Zr(0001)/monolayer GaSe contact by r2SCAN+rVV10 with HSE06 band edges (remark: the sheet didn't stay whole; this method failed a lab check: a barrier's change between two contacts, against spectra) → barrier height ΦBn 1.682 eV, barrier height ΦBp 1.306 eV
Hf2 N2 Ti1 (C2/m) by r²SCAN → CIELAB lightness L* 76, a* value 1, b* coordinate in CIELAB colour space 2, CIELAB chroma 2
Ba2 Co1 Ge2 O7(100) slab (P-421m), outermost layer a half layer of CoO, subsurface O by r2SCAN+U → unoccupied surface-state depth (Ec − Ess) 0.54 eV, half the trace of the surface stress tensor (tensile positive) 0.1 N/m
Al1 Ga1 Te3 (Cc), Ga-site vacancy by r2SCAN+rVV10 with HSE06 band edges → zero-phonon line (ZPL) for electron capture at q = 0 0.92 eV, relaxation energy for electron capture in charge state 0 0.39 eV, average phonon energy for electron capture in charge state 0 20 meV, lower bound on the Huang–Rhys factor S for electron capture in charge state 0 19.8, classical barrier for nonradiative electron capture in the 0 charge state 0.18 eV, emission peak energy for radiative electron capture in charge state 0 0.53 eV
Ge1 N4 Si1 Zn2 (I-4), C at the N position by r2SCAN with HSE06 band edges → (3+/2+) level relative to the valence band maximum 0.11 eV, (3+/2+) level's depth below the conduction band minimum 3.89 eV, (2+/1+) level relative to the valence band maximum 0.41 eV, (2+/1+) level's depth below the conduction band minimum 3.59 eV, (1+/0) level relative to the valence band maximum 0.50 eV, (1+/0) level's depth below the conduction band minimum 3.50 eV
Hg5 S1 Se1 Te3 (R3m), +0.8% biaxial strain in the (0001) plane by r²SCAN → E_strain 0.930 meV atom⁻¹, direction-averaged in-plane stress σip (positive for tension) 0.589 GPa
Cu2Al2S3Te (C2), +1.5% biaxial strain in the (100) plane by HSE → calculated VBM–CBM gap 2.33 eV
As3 Be3 Ho1 (R-3) by HSE (remark: 4f levels left out) → calculated VBM–CBM gap 0.73 eV
Ba2 Bi5 In2 (P4/mmm) by r2SCAN+rVV10 → Re(ε) at 633 nm -9.5, imaginary permittivity ε″ at 633 nm 19
Cs3Mg2HgCl9 (P-3m1) by r2SCAN+rVV10 → distance to the convex hull 16 meV atom⁻¹, cohesive energy 3.29 eV per atom, density 3.99 g cm⁻³, ΔEf with SOC -2.050 eV per atom
scheelite-type CaSeO4, Co at the Ca position, in equilibrium with the phases into which the crystal would decompose by r2SCAN with HSE06 band edges (remark: further charges may be stable) → formation energy at the VBM for charge state -3 15.94 eV
HfNbTi2C4 (P-1) by TM → calculated VBM–CBM gap 0.00 eV
Ga1 Mg1 O4 Sc1 (Imma) by r²SCAN → absolute value of the nuclear quadrupole coupling constant of scandium 6.40 MHz, highest nuclear quadrupole resonance frequency of scandium 1.26 MHz, zz component of the Ga electric-field-gradient tensor in its principal axis system -1.98 ×10²¹ V/m², Ga-site field-gradient asymmetry parameter 0.77, absolute value of the nuclear quadrupole coupling constant of gallium 8.17 MHz, highest nuclear quadrupole resonance frequency of gallium 4.47 MHz
Ca5UN4 (C2/m) by r²SCAN → electron effective mass along the b axis 3.1 m₀, electron effective mass at 11° from the a axis 4.7 m₀, effective electron mass at 11° to the ab-plane normal 14 m₀
Ca3BiN(110) (Pm-3m) on top of LaYO3(100) (Pnma) by r2SCAN+rVV10 → work of separation 0.79 J m⁻², minimum atom–atom distance between film and substrate 2.23 Å, interfacial dipole energy -0.17 eV
C2 Ce2 Re1 (Pnma) by r²SCAN → maximum sphere-projected spin moment 0.60 μB, energy of the lowest competing magnetic order relative to the lowest altermagnetic order -16 meV per magnetic atom